Fe2VGa in P4/mmm | r2SCAN meta-GGA | Fe–V nearest-neighbor distance 2.48 Å | Fe–Ga nearest-neighbor distance 2.52 Å
Li4CuAuSb2 in P-4m2 | r2SCAN meta-GGA | Cu–Sb nearest-neighbor distance 2.72 Å | Li–Sb nearest-neighbor distance 2.72 Å | Li–Au nearest-neighbor distance 2.78 Å | smallest lithium–lithium separation d_min 2.78 Å
Na2TlPbCl6 in R3 | r²SCAN+rVV10 | Na–Cl nearest-neighbor distance 2.72 Å | Tl–Cl nearest-neighbor distance 2.81 Å | Pb–Cl nearest-neighbor distance 2.86 Å
Ba2 Bi1 Sb2 in Immm, #71 | r²SCAN+rVV10 | smallest antimony–antimony separation d_min 3.08 Å | Bi–Sb nearest-neighbor distance 3.30 Å | Ba–Sb nearest-neighbor distance 3.60 Å
Ba1 In2 Pd1 Pt1 in P4/nmm, #129 | r2SCAN meta-GGA | Pd–In nearest-neighbor distance 2.71 Å | Pt–In nearest-neighbor distance 2.72 Å | Ba–Pd nearest-neighbor distance 3.50 Å
Ag1 Ca6 Si2 in Immm, #71 | r2SCAN meta-GGA | smallest silicon–silicon separation d_min 2.41 Å | Ca–Si nearest-neighbor distance 2.99 Å | Ca–Ag nearest-neighbor distance 3.27 Å
C10H10N4O2S2 in P-1, #2 | r²SCAN+rVV10 | C–S nearest-neighbor distance 1.72 Å
HfTiZnN in Cmcm | r2SCAN meta-GGA | Ti–N nearest-neighbor distance 2.09 Å | Hf–N nearest-neighbor distance 2.20 Å | smallest zinc–zinc separation d_min 2.48 Å
tin(II) hydroxychloride (Sn(OH)Cl) in C2/m, #12 | r²SCAN+rVV10 | O–H nearest-neighbor distance 0.97 Å | Sn–O nearest-neighbor distance 2.20 Å | H–Cl nearest-neighbor distance 2.63 Å
Pb2MgO5 in Cmcm | r2SCAN meta-GGA | Mg–O nearest-neighbor distance 2.01 Å | Pb–O nearest-neighbor distance 2.11 Å
Nb2 Ti1 in C2/m, #12 | r2SCAN meta-GGA | smallest niobium–niobium separation d_min 2.77 Å | Ti–Nb nearest-neighbor distance 2.78 Å
Cl6 Mg1 V2 in C2/m, #12 | r²SCAN+U+rVV10 | Mg–Cl nearest-neighbor distance 2.49 Å | V–Cl nearest-neighbor distance 2.49 Å
Ir1 Na2 O4 Sr1 in I-4m2, #119 | r2SCAN meta-GGA | Ir–O nearest-neighbor distance 1.90 Å | Na–O nearest-neighbor distance 2.25 Å | Sr–O nearest-neighbor distance 2.65 Å
Cu1 Rh1 Zr1 in Cmcm, #63 | r2SCAN meta-GGA | smallest copper–copper separation d_min 2.54 Å | Rh–Cu nearest-neighbor distance 2.62 Å | Zr–Rh nearest-neighbor distance 2.72 Å
ScNiZnIn in F-43m | r2SCAN meta-GGA | Ni–In nearest-neighbor distance 2.76 Å | Sc–Ni nearest-neighbor distance 2.76 Å | Sc–Zn nearest-neighbor distance 2.76 Å
Co1 Cs2 Pd2 S4 in Fmmm, #69 | r²SCAN+rVV10 | Co–S nearest-neighbor distance 2.22 Å | Pd–S nearest-neighbor distance 2.36 Å | Cs–S nearest-neighbor distance 3.56 Å